Calculated properties

Q: What does v2-sregTM give for Ni$_5$PtFeMn (space group Amm2, No. 38) (remark: another spin order may be lower)?
A: The magnetic moment is 10.30 μB per formula unit.

Task: estimate the HSEsol result for HgK$_6$S$_4$ (space group P6$_3$mc, No. 186).
Answer: net magnetic moment 0.00 μB/formula unit

Q: What does r²SCAN+U give for FeMgBi$_2$O$_6$ (space group R3, No. 146)?
A: The total magnetic moment is 0.00 μB per formula unit.

Q: What does PBEsol give for MnPt$_4$Al$_5$ (space group P4/mmm, No. 123) (remark: another spin order may be lower)?
A: The total spin moment per formula unit is 1.91 μB.